Within r2SCAN+SOC, hexagonal ZrO (remark: The undoped crystal's own electrons and holes change the coefficient by 10 μV/K or more up to 10²⁰ per cm³ at 300 K, up to 10²¹ at 600 K and up to 10²¹ at 900 K, and the second set's often at heavier doping and lower temperature too. Those values hang on the overlap, and on giving electrons and holes the same relaxation time. r2SCAN can close a real gap. HSE06 gives these bands no gap) is found to have an undoped electrical conductivity over relaxation time along the a axis at room temperature of 15 ×10¹⁸ per Ω m s, an undoped electrical conductivity over relaxation time along the a axis at 600 K of 16 ×10¹⁸ per Ω m s, an undoped electrical conductivity over relaxation time along the a axis at 900 K of 18 ×10¹⁸ per Ω m s, a ratio of c-axis electrical conductivity to relaxation time at room temperature without doping of 9.4 ×10¹⁸ per Ω m s, a ratio of c-axis electrical conductivity to relaxation time at 600 K without doping of 11 ×10¹⁸ per Ω m s and a ratio of c-axis electrical conductivity to relaxation time at 900 K without doping of 14 ×10¹⁸ per Ω m s.

Ba5Sb4 (Cmce, no. 64) was studied in r2SCAN+SOC (remark: The undoped crystal's own electrons and holes change the coefficient by 10 μV/K or more up to 10¹⁹ per cm³ at 600 K and up to 10²⁰ at 900 K, and the second set's often at heavier doping and lower temperature too. Those values hang on the gap, and on giving electrons and holes the same relaxation time. r2SCAN usually makes a gap too narrow. HSE06 gives these bands a gap of 0.69 eV), where its electrical conductivity per relaxation time σ/τ of the undoped material at room temperature equals 0.00075 ×10¹⁸ per Ω m s, its electrical conductivity per relaxation time σ/τ of the undoped material at 600 K equals 0.15 ×10¹⁸ per Ω m s and its electrical conductivity per relaxation time σ/τ of the undoped material at 900 K equals 0.88 ×10¹⁸ per Ω m s.

Within r2SCAN+SOC, BiSb3Te6 (Cm, no. 8) (remark: The undoped crystal's own electrons and holes change the coefficient by 10 μV/K or more up to 10¹⁸ per cm³ at 300 K, up to 10¹⁹ at 600 K and up to 10²⁰ at 900 K, and the second set's often at heavier doping and lower temperature too. Those values hang on the gap, and on giving electrons and holes the same relaxation time. r2SCAN usually makes a gap too narrow. HSE06 gives these bands a gap of 0.12 eV) is found to have a σ/τ (no doping, third principal direction, T = 300 K) of 0.15 ×10¹⁸ per Ω m s, a σ/τ (no doping, third principal direction, T = 600 K) of 1.2 ×10¹⁸ per Ω m s and a σ/τ (no doping, third principal direction, T = 900 K) of 3.0 ×10¹⁸ per Ω m s.

Within r2SCAN+SOC, Ag2CdGeTeSe3 (Cm, no. 8) (remark: The undoped crystal's own electrons and holes change the coefficient by 10 μV/K or more up to 10¹⁸ per cm³ at 300 K, up to 10¹⁹ at 600 K and up to 10²⁰ at 900 K, and the second set's often at heavier doping and lower temperature too. Those values, of which some even have their sign reversed, hang on the gap, and on giving electrons and holes the same relaxation time. r2SCAN usually makes a gap too narrow. HSE06 gives these bands a gap of 0.65 eV) is found to have an electrical conductivity per relaxation time σ/τ of the undoped material in its most conductive direction at room temperature of 0.058 ×10¹⁸ per Ω m s, an electrical conductivity per relaxation time σ/τ of the undoped material in its most conductive direction at 600 K of 0.75 ×10¹⁸ per Ω m s, an electrical conductivity per relaxation time σ/τ of the undoped material in its most conductive direction at 900 K of 2.1 ×10¹⁸ per Ω m s, a σ_2/τ (undoped, 300 K) of 0.036 ×10¹⁸ per Ω m s, a σ_2/τ (undoped, 600 K) of 0.48 ×10¹⁸ per Ω m s and a σ_2/τ (undoped, 900 K) of 1.4 ×10¹⁸ per Ω m s.

PbSe (Cmcm) was studied in HSE06+SOC, where its undoped electrical conductivity over relaxation time along the a axis at 600 K equals 0.0025 ×10¹⁸ per Ω m s, its undoped electrical conductivity over relaxation time along the a axis at 900 K equals 0.082 ×10¹⁸ per Ω m s, its σ_bb/τ at zero doping and T = 600 K equals 0.0011 ×10¹⁸ per Ω m s, its σ_bb/τ at zero doping and T = 900 K equals 0.050 ×10¹⁸ per Ω m s, its ratio of c-axis electrical conductivity to relaxation time at 600 K without doping equals 0.0028 ×10¹⁸ per Ω m s and its ratio of c-axis electrical conductivity to relaxation time at 900 K without doping equals 0.092 ×10¹⁸ per Ω m s.

Ag2As3 (C2/m, no. 12) was studied in HSE06+SOC, where its electrical conductivity per relaxation time σ/τ of the undoped material at 600 K equals 0.010 ×10¹⁸ per Ω m s and its electrical conductivity per relaxation time σ/τ of the undoped material at 900 K equals 0.21 ×10¹⁸ per Ω m s.

HgGeSe (Pmn21, no. 31) was studied in r2SCAN+SOC (remark: The undoped crystal's own electrons and holes change the coefficient by 10 μV/K or more up to 10¹⁹ per cm³ at 600 K and up to 10²⁰ at 900 K, and the second set's often at heavier doping and lower temperature too. Those values, of which some even have their sign reversed, hang on the gap, and on giving electrons and holes the same relaxation time. r2SCAN usually makes a gap too narrow. HSE06 gives these bands a gap of 0.45 eV), where its electrical conductivity per relaxation time σ/τ of the undoped material at room temperature equals 0.0025 ×10¹⁸ per Ω m s, its electrical conductivity per relaxation time σ/τ of the undoped material at 600 K equals 0.27 ×10¹⁸ per Ω m s and its electrical conductivity per relaxation time σ/τ of the undoped material at 900 K equals 1.6 ×10¹⁸ per Ω m s.

Within r2SCAN+SOC, AgAs2 (P21/c, no. 14) (remark: The undoped crystal's own electrons and holes change the coefficient by 10 μV/K or more up to 10¹⁸ per cm³ at 600 K and up to 10¹⁹ at 900 K, and the second set's often at heavier doping and lower temperature too. Those values, of which some even have their sign reversed, hang on the gap, and on giving electrons and holes the same relaxation time. r2SCAN usually makes a gap too narrow. HSE06 gives these bands a gap of 0.95 eV) is found to have a σ/τ (no doping, third principal direction, T = 300 K) of 3.1e-05 ×10¹⁸ per Ω m s, a σ/τ (no doping, third principal direction, T = 600 K) of 0.025 ×10¹⁸ per Ω m s and a σ/τ (no doping, third principal direction, T = 900 K) of 0.32 ×10¹⁸ per Ω m s.

Within HSE06+SOC, Cu2SiSeS2 (Imm2, no. 44) is found to have an electrical conductivity per relaxation time σ/τ of the undoped material at 600 K of 6.2e-05 ×10¹⁸ per Ω m s and an electrical conductivity per relaxation time σ/τ of the undoped material at 900 K of 0.0064 ×10¹⁸ per Ω m s.

Within HSE06+SOC, BaZnPF (P4/nmm) is found to have an undoped electrical conductivity over relaxation time along the a axis at 600 K of 0.00012 ×10¹⁸ per Ω m s, an undoped electrical conductivity over relaxation time along the a axis at 900 K of 0.0097 ×10¹⁸ per Ω m s, a ratio of c-axis electrical conductivity to relaxation time at 600 K without doping of 5.6e-06 ×10¹⁸ per Ω m s and a ratio of c-axis electrical conductivity to relaxation time at 900 K without doping of 0.00035 ×10¹⁸ per Ω m s.

Within HSE06+SOC, ordered W0.25Mo0.75SeS (P3m1, no. 156) is found to have an electrical conductivity per relaxation time σ/τ of the undoped material at 600 K of 0.00085 ×10¹⁸ per Ω m s and an electrical conductivity per relaxation time σ/τ of the undoped material at 900 K of 0.026 ×10¹⁸ per Ω m s.

Within HSE06+SOC, AgAuP3 (C2/m, no. 12) is found to have a σ/τ (no doping, third principal direction, T = 300 K) of 1.5e-05 ×10¹⁸ per Ω m s, a σ/τ (no doping, third principal direction, T = 600 K) of 0.0089 ×10¹⁸ per Ω m s and a σ/τ (no doping, third principal direction, T = 900 K) of 0.097 ×10¹⁸ per Ω m s.

Within r2SCAN+SOC, AgSbS (Pnma, no. 62) (remark: The undoped crystal's own electrons and holes change the coefficient by 10 μV/K or more up to 10¹⁸ per cm³ at 300 K, up to 10¹⁹ at 600 K and up to 10²⁰ at 900 K, and the second set's often at heavier doping and lower temperature too. Those values, of which some even have their sign reversed, hang on the gap, and on giving electrons and holes the same relaxation time. r2SCAN usually makes a gap too narrow) is found to have an undoped electrical conductivity over relaxation time along the a axis at room temperature of 0.0045 ×10¹⁸ per Ω m s, an undoped electrical conductivity over relaxation time along the a axis at 600 K of 0.19 ×10¹⁸ per Ω m s, an undoped electrical conductivity over relaxation time along the a axis at 900 K of 0.96 ×10¹⁸ per Ω m s, a σ_bb/τ at zero doping and T = 300 K of 0.032 ×10¹⁸ per Ω m s, a σ_bb/τ at zero doping and T = 600 K of 0.93 ×10¹⁸ per Ω m s and a σ_bb/τ at zero doping and T = 900 K of 3.6 ×10¹⁸ per Ω m s.

BiTe (P-3m1, no. 164) was studied in r2SCAN+SOC (remark: The undoped crystal's own electrons and holes change the coefficient by 10 μV/K or more up to 10²⁰ per cm³ at 300 K, up to 10²⁰ at 600 K and up to 10²⁰ at 900 K, and the second set's often at heavier doping and lower temperature too. Those values, of which some even have their sign reversed, hang on the overlap, and on giving electrons and holes the same relaxation time. r2SCAN can close a real gap. HSE06 gives these bands no gap), where its undoped electrical conductivity over relaxation time along the a axis at room temperature equals 9.0 ×10¹⁸ per Ω m s, its undoped electrical conductivity over relaxation time along the a axis at 600 K equals 14 ×10¹⁸ per Ω m s and its undoped electrical conductivity over relaxation time along the a axis at 900 K equals 19 ×10¹⁸ per Ω m s.

Within r2SCAN+SOC, AgPb2Br5 (C2/c, no. 15) is found to have an electrical conductivity per relaxation time σ/τ of the undoped material at 900 K of 0.00024 ×10¹⁸ per Ω m s.

Within DFT-HSE06, ErCuPb (P63mc, no. 186) is found to have an electrical conductivity per relaxation time σ/τ of the undoped material at room temperature of 110 ×10¹⁸ per Ω m s, an electrical conductivity per relaxation time σ/τ of the undoped material at 600 K of 110 ×10¹⁸ per Ω m s and an electrical conductivity per relaxation time σ/τ of the undoped material at 900 K of 110 ×10¹⁸ per Ω m s.

CoAuS2 (P63/mmc, no. 194) was studied in r2SCAN+SOC (remark: The undoped crystal's own electrons and holes change the coefficient by 10 μV/K or more up to 10¹⁹ per cm³ at 600 K and up to 10²⁰ at 900 K, and the second set's often at heavier doping and lower temperature too. Those values, of which some even have their sign reversed, hang on the gap, and on giving electrons and holes the same relaxation time. r2SCAN usually makes a gap too narrow. HSE06 gives these bands a gap of 1.17 eV), where its undoped electrical conductivity over relaxation time along the a axis at room temperature equals 0.00044 ×10¹⁸ per Ω m s, its undoped electrical conductivity over relaxation time along the a axis at 600 K equals 0.098 ×10¹⁸ per Ω m s, its undoped electrical conductivity over relaxation time along the a axis at 900 K equals 0.79 ×10¹⁸ per Ω m s, its ratio of c-axis electrical conductivity to relaxation time at room temperature without doping equals 0.0011 ×10¹⁸ per Ω m s, its ratio of c-axis electrical conductivity to relaxation time at 600 K without doping equals 0.25 ×10¹⁸ per Ω m s and its ratio of c-axis electrical conductivity to relaxation time at 900 K without doping equals 1.9 ×10¹⁸ per Ω m s.

Within HSE06+SOC, YAlC (Cmcm, no. 63) is found to have an undoped electrical conductivity over relaxation time along the a axis at room temperature of 110 ×10¹⁸ per Ω m s, an undoped electrical conductivity over relaxation time along the a axis at 600 K of 100 ×10¹⁸ per Ω m s, an undoped electrical conductivity over relaxation time along the a axis at 900 K of 100 ×10¹⁸ per Ω m s, a σ_bb/τ at zero doping and T = 300 K of 130 ×10¹⁸ per Ω m s, a σ_bb/τ at zero doping and T = 600 K of 130 ×10¹⁸ per Ω m s and a σ_bb/τ at zero doping and T = 900 K of 130 ×10¹⁸ per Ω m s.

SrAuScTe3 (P21/m) was studied in r2SCAN+SOC (remark: The undoped crystal's own electrons and holes change the coefficient by 10 μV/K or more up to 10¹⁹ per cm³ at 600 K and up to 10¹⁹ at 900 K, and the second set's often at heavier doping and lower temperature too. Those values hang on the gap, and on giving electrons and holes the same relaxation time. r2SCAN usually makes a gap too narrow. HSE06 gives these bands a gap of 0.57 eV), where its electrical conductivity per relaxation time σ/τ of the undoped material in its most conductive direction at room temperature equals 0.027 ×10¹⁸ per Ω m s, its electrical conductivity per relaxation time σ/τ of the undoped material in its most conductive direction at 600 K equals 0.62 ×10¹⁸ per Ω m s, its electrical conductivity per relaxation time σ/τ of the undoped material in its most conductive direction at 900 K equals 2.2 ×10¹⁸ per Ω m s, its σ_2/τ (undoped, 300 K) equals 0.013 ×10¹⁸ per Ω m s, its σ_2/τ (undoped, 600 K) equals 0.33 ×10¹⁸ per Ω m s and its σ_2/τ (undoped, 900 K) equals 1.2 ×10¹⁸ per Ω m s.

pyrargyrite Ag3SbS3 (R3c) was studied in HSE06+SOC, where its electrical conductivity per relaxation time σ/τ of the undoped material at 900 K equals 0.00085 ×10¹⁸ per Ω m s.

Within r2SCAN+SOC, Cu2ZnSiTeSe3 (Cm, no. 8) (remark: The undoped crystal's own electrons and holes change the coefficient by 10 μV/K or more up to 10¹⁸ per cm³ at 600 K and up to 10¹⁹ at 900 K, and the second set's often at heavier doping and lower temperature too. Those values, of which some even have their sign reversed, hang on the gap, and on giving electrons and holes the same relaxation time. r2SCAN usually makes a gap too narrow. HSE06 gives these bands a gap of 1.27 eV) is found to have an electrical conductivity per relaxation time σ/τ of the undoped material in its most conductive direction at 600 K of 0.011 ×10¹⁸ per Ω m s, an electrical conductivity per relaxation time σ/τ of the undoped material in its most conductive direction at 900 K of 0.18 ×10¹⁸ per Ω m s, a σ_2/τ (undoped, 600 K) of 0.0068 ×10¹⁸ per Ω m s, a σ_2/τ (undoped, 900 K) of 0.11 ×10¹⁸ per Ω m s, a σ/τ (no doping, third principal direction, T = 600 K) of 0.0056 ×10¹⁸ per Ω m s and a σ/τ (no doping, third principal direction, T = 900 K) of 0.090 ×10¹⁸ per Ω m s.

Sr3SbN (P63/mmc, no. 194) was studied in r2SCAN+SOC, where its electrical conductivity per relaxation time σ/τ of the undoped material at 600 K equals 4.6e-05 ×10¹⁸ per Ω m s and its electrical conductivity per relaxation time σ/τ of the undoped material at 900 K equals 0.0039 ×10¹⁸ per Ω m s.

Ca2ZnP2 (Cmc21, no. 36) was studied in r2SCAN+SOC, where its undoped electrical conductivity over relaxation time along the a axis at 600 K equals 3.1e-05 ×10¹⁸ per Ω m s, its undoped electrical conductivity over relaxation time along the a axis at 900 K equals 0.0041 ×10¹⁸ per Ω m s, its σ_bb/τ at zero doping and T = 600 K equals 6.9e-06 ×10¹⁸ per Ω m s, its σ_bb/τ at zero doping and T = 900 K equals 0.00094 ×10¹⁸ per Ω m s, its ratio of c-axis electrical conductivity to relaxation time at 600 K without doping equals 6.4e-06 ×10¹⁸ per Ω m s and its ratio of c-axis electrical conductivity to relaxation time at 900 K without doping equals 0.00099 ×10¹⁸ per Ω m s.

Within r2SCAN+SOC, YPt2B (P6222, no. 180) (remark: The undoped crystal's own electrons and holes change the coefficient by 10 μV/K or more up to 10²¹ per cm³ at 300 K, up to 10²¹ at 600 K and up to 10²¹ at 900 K, and the second set's often at heavier doping and lower temperature too. Those values, of which some even have their sign reversed, hang on the overlap, and on giving electrons and holes the same relaxation time. r2SCAN can close a real gap. HSE06 gives these bands no gap) is found to have an electrical conductivity per relaxation time σ/τ of the undoped material at room temperature of 38 ×10¹⁸ per Ω m s, an electrical conductivity per relaxation time σ/τ of the undoped material at 600 K of 43 ×10¹⁸ per Ω m s and an electrical conductivity per relaxation time σ/τ of the undoped material at 900 K of 50 ×10¹⁸ per Ω m s.

HgCd2O3 (Imm2, no. 44) was studied in r2SCAN+SOC (remark: The undoped crystal's own electrons and holes change the coefficient by 10 μV/K or more up to 10²⁰ per cm³ at 300 K, up to 10²⁰ at 600 K and up to 10²¹ at 900 K, and the second set's often at heavier doping and lower temperature too. Those values, of which some even have their sign reversed, hang on the gap, and on giving electrons and holes the same relaxation time. r2SCAN usually makes a gap too narrow. HSE06 gives these bands a gap of 0.29 eV), where its undoped electrical conductivity over relaxation time along the a axis at room temperature equals 0.90 ×10¹⁸ per Ω m s, its undoped electrical conductivity over relaxation time along the a axis at 600 K equals 3.5 ×10¹⁸ per Ω m s, its undoped electrical conductivity over relaxation time along the a axis at 900 K equals 6.9 ×10¹⁸ per Ω m s, its σ_bb/τ at zero doping and T = 300 K equals 0.90 ×10¹⁸ per Ω m s, its σ_bb/τ at zero doping and T = 600 K equals 3.5 ×10¹⁸ per Ω m s and its σ_bb/τ at zero doping and T = 900 K equals 6.7 ×10¹⁸ per Ω m s.

chalcopyrite LiGaTe2 (I-42d) was studied in r2SCAN+SOC, where its electrical conductivity per relaxation time σ/τ of the undoped material at 900 K equals 9.1e-05 ×10¹⁸ per Ω m s.

Within r2SCAN+SOC, PbTe (P63/mmc, no. 194) (remark: The undoped crystal's own electrons and holes change the coefficient by 10 μV/K or more up to 10²⁰ per cm³ at 300 K, up to 10²¹ at 600 K and up to 10²¹ at 900 K, and the second set's often at heavier doping and lower temperature too. Those values hang on the overlap, and on giving electrons and holes the same relaxation time. r2SCAN can close a real gap. HSE06 gives these bands no gap) is found to have an undoped electrical conductivity over relaxation time along the a axis at room temperature of 7.9 ×10¹⁸ per Ω m s, an undoped electrical conductivity over relaxation time along the a axis at 600 K of 12 ×10¹⁸ per Ω m s, an undoped electrical conductivity over relaxation time along the a axis at 900 K of 17 ×10¹⁸ per Ω m s, a ratio of c-axis electrical conductivity to relaxation time at 600 K without doping of 29 ×10¹⁸ per Ω m s and a ratio of c-axis electrical conductivity to relaxation time at 900 K without doping of 42 ×10¹⁸ per Ω m s.

AgGaTeSe (I212121) was studied in HSE06+SOC, where its undoped electrical conductivity over relaxation time along the a axis at 600 K equals 2.9e-05 ×10¹⁸ per Ω m s, its undoped electrical conductivity over relaxation time along the a axis at 900 K equals 0.0027 ×10¹⁸ per Ω m s, its σ_bb/τ at zero doping and T = 600 K equals 2.6e-05 ×10¹⁸ per Ω m s, its σ_bb/τ at zero doping and T = 900 K equals 0.0024 ×10¹⁸ per Ω m s, its ratio of c-axis electrical conductivity to relaxation time at 600 K without doping equals 3e-05 ×10¹⁸ per Ω m s and its ratio of c-axis electrical conductivity to relaxation time at 900 K without doping equals 0.0028 ×10¹⁸ per Ω m s.

Sr3Al2Si2 (Immm, no. 71) was studied in HSE06+SOC, where its ratio of c-axis electrical conductivity to relaxation time at room temperature without doping equals 11 ×10¹⁸ per Ω m s, its ratio of c-axis electrical conductivity to relaxation time at 600 K without doping equals 11 ×10¹⁸ per Ω m s and its ratio of c-axis electrical conductivity to relaxation time at 900 K without doping equals 11 ×10¹⁸ per Ω m s.

Within r2SCAN+SOC, TiNiGe (Pnma, no. 62) (remark: The undoped crystal's own electrons and holes change the coefficient by 10 μV/K or more up to 10²¹ per cm³ at 300 K, up to 10²¹ at 600 K and up to 10²¹ at 900 K, and the second set's often at heavier doping and lower temperature too. Those values, of which some even have their sign reversed, hang on the overlap, and on giving electrons and holes the same relaxation time. HSE06 gives these bands no gap) is found to have an electrical conductivity per relaxation time σ/τ of the undoped material at room temperature of 18 ×10¹⁸ per Ω m s, an electrical conductivity per relaxation time σ/τ of the undoped material at 600 K of 23 ×10¹⁸ per Ω m s and an electrical conductivity per relaxation time σ/τ of the undoped material at 900 K of 30 ×10¹⁸ per Ω m s.

MgCdSn2P4 (I-4) was studied in HSE06+SOC, where its undoped electrical conductivity over relaxation time along the a axis at 900 K equals 0.00012 ×10¹⁸ per Ω m s and its ratio of c-axis electrical conductivity to relaxation time at 900 K without doping equals 0.00011 ×10¹⁸ per Ω m s.

Within r2SCAN+SOC, Cs2PSe5 (P-1, no. 2) is found to have an electrical conductivity per relaxation time σ/τ of the undoped material in its most conductive direction at 900 K of 0.00031 ×10¹⁸ per Ω m s, a σ_2/τ (undoped, 900 K) of 0.00014 ×10¹⁸ per Ω m s and a σ/τ (no doping, third principal direction, T = 900 K) of 5.9e-05 ×10¹⁸ per Ω m s.